[r2SCAN+U shifted to the HSE06 gap] ZnMn2(PO4)2·H2O [P2_1/c, No. 14]: n∞ = 1.67, optical permittivity ε_opt = 2.79, n at 589 nm = 1.69, birefringence in the long-wavelength limit = 0.033, optical birefringence at 589 nm = 0.035, Abbe's number = 64
[r2SCAN shifted to the HSE06 gap] Li3In(AsO4)2 [C2/m]: n∞ = 1.76, optical permittivity ε_opt = 3.09, n at 589 nm = 1.78, birefringence in the long-wavelength limit = 0.038, optical birefringence at 589 nm = 0.037, Abbe's number = 47
[r2SCAN+U shifted to the HSE06 gap] NiTiF6 [R-3]: n∞ = 1.61, optical permittivity ε_opt = 2.61, n at 589 nm = 1.64, birefringence in the long-wavelength limit = 0.009, optical birefringence at 589 nm = 0.010, Abbe's number = 35
[r2SCAN+rVV10 shifted to the HSE06 gap] Sr2SBr2 [P-3m1, No. 164]: n∞ = 1.86, optical permittivity ε_opt = 3.45, n at 589 nm = 1.90, birefringence in the long-wavelength limit = 0.021, optical birefringence at 589 nm = 0.024, Abbe's number = 27
[r2SCAN+U+rVV10 shifted to the HSE06 gap] TlMn2In2Cl7 [C2/m, No. 12]: n∞ = 2.02, optical permittivity ε_opt = 4.09, n at 589 nm = 2.09, birefringence in the long-wavelength limit = 0.024, optical birefringence at 589 nm = 0.027, Abbe's number = 20
[r2SCAN shifted to the HSE06 gap] CsRb3Os2O8 [P-3m1, No. 164]: n∞ = 1.78, optical permittivity ε_opt = 3.19, n at 589 nm = 1.86, birefringence in the long-wavelength limit = 0.044, optical birefringence at 589 nm = 0.041, absorption threshold for vertical transitions at α = 1 μm⁻¹ = 2.55 eV
[r2SCAN+U+rVV10 shifted to the HSE06 gap] KMgCo2Cl8 [P-1, No. 2]: n∞ = 3.16, optical permittivity ε_opt = 9.99, n at 589 nm = 1.66, birefringence in the long-wavelength limit = 2.304, optical birefringence at 589 nm = 0.402, absorption threshold for vertical transitions at α = 1 μm⁻¹ = 0.44 eV
[r2SCAN shifted to the HSE06 gap] Mg2GeSiN4 [Pmn2_1, No. 31]: n∞ = 2.04, optical permittivity ε_opt = 4.15, n at 589 nm = 2.08, birefringence in the long-wavelength limit = 0.043, optical birefringence at 589 nm = 0.050, Abbe's number = 36
[r2SCAN shifted to the HSE06 gap] MnIn2Zr2S6 [C2/m]: n∞ = 2.99, optical permittivity ε_opt = 8.93, n at 589 nm = 3.90, birefringence in the long-wavelength limit = 0.186, optical birefringence at 589 nm = 0.578, absorption threshold for vertical transitions at α = 1 μm⁻¹ = 1.83 eV
[r2SCAN+rVV10 shifted to the HSE06 gap] HgSb2S4 [C2/m, No. 12]: n∞ = 3.15, optical permittivity ε_opt = 9.93, n at 589 nm = 3.72, birefringence in the long-wavelength limit = 0.330, optical birefringence at 589 nm = 0.544, absorption threshold for vertical transitions at α = 1 μm⁻¹ = 2.27 eV
[r2SCAN shifted to the HSE06 gap] ScAsSe [Pnma, No. 62]: n∞ = 4.16, optical permittivity ε_opt = 17.3, n at 589 nm = 4.59, birefringence in the long-wavelength limit = 0.709, optical birefringence at 589 nm = 1.098, absorption threshold for vertical transitions at α = 1 μm⁻¹ = 1.11 eV
[r2SCAN shifted to the HSE06 gap] Zr2FePtSb2 [I-42d, No. 122]: n∞ = 4.03, optical permittivity ε_opt = 16.3, n at 589 nm = 5.74, birefringence in the long-wavelength limit = 0.032, optical birefringence at 589 nm = 0.146, absorption threshold for vertical transitions at α = 1 μm⁻¹ = 2.08 eV
[r2SCAN+rVV10 shifted to the HSE06 gap] Hg(BF4)Cl [C2/m, No. 12]: n∞ = 1.62, optical permittivity ε_opt = 2.61, n at 589 nm = 1.64, birefringence in the long-wavelength limit = 0.191, optical birefringence at 589 nm = 0.214, Abbe's number = 34
[r2SCAN+rVV10 shifted to the HSE06 gap] C16H38I2N4O2 [P-1, No. 2]: n∞ = 1.68, optical permittivity ε_opt = 2.84, n at 589 nm = 1.71, birefringence in the long-wavelength limit = 0.088, optical birefringence at 589 nm = 0.095, Abbe's number = 41
[r2SCAN shifted to the HSE06 gap] Fe2VS4 [Cm]: n∞ = 4.10, optical permittivity ε_opt = 16.8, n at 589 nm = 3.76, birefringence in the long-wavelength limit = 0.519, optical birefringence at 589 nm = 1.286, absorption threshold for vertical transitions at α = 1 μm⁻¹ = 1.02 eV
[r2SCAN+U shifted to the HSE06 gap] ZnMnTeO6 [P-31c, No. 163]: n∞ = 2.17, optical permittivity ε_opt = 4.71, n at 589 nm = 2.25, birefringence in the long-wavelength limit = 0.172, optical birefringence at 589 nm = 0.195, Abbe's number = 20
[r2SCAN+rVV10 shifted to the HSE06 gap] C16H14N2O3S2 [P-1, No. 2]: n∞ = 1.84, optical permittivity ε_opt = 3.37, n at 589 nm = 1.90, birefringence in the long-wavelength limit = 0.329, optical birefringence at 589 nm = 0.392, Abbe's number = 16
[r2SCAN shifted to the HSE06 gap] GaIrS [Pmn2_1, No. 31]: n∞ = 3.91, optical permittivity ε_opt = 15.3, n at 589 nm = 4.46, birefringence in the long-wavelength limit = 0.351, optical birefringence at 589 nm = 0.506, absorption threshold for vertical transitions at α = 1 μm⁻¹ = 1.56 eV
[r2SCAN+U shifted to the HSE06 gap] Na2UNbO6 [P4mm, No. 99]: n∞ = 2.00, optical permittivity ε_opt = 4.00, n at 589 nm = 2.05, birefringence in the long-wavelength limit = 0.004, optical birefringence at 589 nm = 0.008, Abbe's number = 26
[r2SCAN+rVV10 shifted to the HSE06 gap] C3H4N9O3Rb [P-1]: n∞ = 1.70, optical permittivity ε_opt = 2.88, n at 589 nm = 1.73, birefringence in the long-wavelength limit = 0.174, optical birefringence at 589 nm = 0.185, Abbe's number = 28
[r2SCAN+rVV10 shifted to the HSE06 gap] CaGa2Te4 [I-4]: n∞ = 2.76, optical permittivity ε_opt = 7.64, n at 589 nm = 3.10, birefringence in the long-wavelength limit = 0.243, optical birefringence at 589 nm = 0.286, absorption threshold for vertical transitions at α = 1 μm⁻¹ = 2.57 eV
[r2SCAN shifted to the HSE06 gap + spin-orbit coupling] LuSeAt [Pmmn, No. 59]: n∞ = 2.42, optical permittivity ε_opt = 5.88, n at 589 nm = 2.65, birefringence in the long-wavelength limit = 0.146, optical birefringence at 589 nm = 0.251, absorption threshold for vertical transitions at α = 1 μm⁻¹ = 2.56 eV
[r2SCAN+U shifted to the HSE06 gap] Ni2ScGeO6 [P1, No. 1]: n∞ = 2.31, optical permittivity ε_opt = 5.34, n at 589 nm = 2.75, birefringence in the long-wavelength limit = 0.389, optical birefringence at 589 nm = 0.934, absorption threshold for vertical transitions at α = 1 μm⁻¹ = 2.20 eV
[r2SCAN+rVV10 shifted to the HSE06 gap] Ba2HfZrS6 [Fm-3m, No. 225]: n∞ = 2.80, optical permittivity ε_opt = 7.86, n at 589 nm = 3.40, absorption threshold for vertical transitions at α = 1 μm⁻¹ = 1.75 eV, calculated absorption onset energy minus bandgap = 0.43 eV, absorption threshold for vertical transitions at α = 10 μm⁻¹ = 2.18 eV
[r2SCAN shifted to the HSE06 gap] Zn4In2O7 [P6_3/mmc, No. 194]: n∞ = 1.98, optical permittivity ε_opt = 3.92, n at 589 nm = 2.11, birefringence in the long-wavelength limit = 0.021, optical birefringence at 589 nm = 0.027, absorption threshold for vertical transitions at α = 1 μm⁻¹ = 2.33 eV